| formula | space group | method | result |
|---|---|---|---|
| rock salt NpBi | - | r2SCAN+rVV10 | magnetic moment 3.99 μB/formula unit |
| Zr<sub>2</sub>TiZn<sub>2</sub> | #65 | DFT (r2SCAN) | total magnetic moment 0.00 μB per formula unit |